Li2RbCsI4 [Imm2], -1% biaxial strain in the (100) plane
functional: DFT (PBEsol)
mean electronic relative permittivity: 3.240
long-wavelength refractive index (mean over directions): 1.800

Bi4InTl3Ba4 [Cm]
functional: DFT (r2SCAN)
remark: doubtful
mean electronic relative permittivity: 14.12
long-wavelength refractive index (mean over directions): 3.757

Cd2Mg2Te3S [Cm]
functional: r²SCAN+D3(BJ)
mean electronic relative permittivity: 5.835
long-wavelength refractive index (mean over directions): 2.416

Li2TlPO4 [I-42m]
functional: HLE16
mean electronic relative permittivity: 2.851
long-wavelength refractive index (mean over directions): 1.689
birefringence (extraordinary less ordinary index): -0.017

Sn2CdBeP4 [I-4]
functional: DFT (PBEsol)
remark: doubtful
mean electronic relative permittivity: 12.21
mean lattice thermal conductivity at 300 K: 18.66 W/(m K)
lattice thermal conductivity across the c axis at 300 K: 19.22 W/(m K)
lattice thermal conductivity along the c axis at 300 K: 17.53 W/(m K)
mean lattice thermal conductivity at 300 K with a single isotope of each element: 19.78 W/(m K)
long-wavelength refractive index (mean over directions): 3.495

GaIn3S4Te2 [Cm]
functional: DFT (PBEsol)
mean electronic relative permittivity: 6.362
long-wavelength refractive index (mean over directions): 2.522

Sc2BiLaO6 [Imm2]
functional: DFT (PBEsol)
mean electronic relative permittivity: 5.943
long-wavelength refractive index (mean over directions): 2.438

cubic spinel cadmium indium oxide
functional: DFT (r2SCAN)
mean electronic relative permittivity: 4.376
long-wavelength refractive index (mean over directions): 2.092
birefringence (extraordinary less ordinary index): 0.000

Zn3AsBr3 [Pm]
functional: DFT (r2SCAN)
mean electronic relative permittivity: 4.696
long-wavelength refractive index (mean over directions): 2.167

SnCuLiMgS4 [I-4]
functional: DFT (PBEsol)
remark: doubtful
mean electronic relative permittivity: 6.624
long-wavelength refractive index (mean over directions): 2.574